Within r²SCAN+rVV10, BaAgF5 (I-4m2) is found to have a magnetic moment per formula unit of 0.00 μB.